First-principles data

| Crystal | Space group | Method | Result |
|---|---|---|---|
| Zr₂GeN₄ | Imma, no. 74 | r2SCAN | formation energy -1.17 eV/atom |
| cubic ZrN(100)/cubic CsPbCl₃(100) interface | - | r2SCAN+rVV10 | shortest distance across 2.59 Å |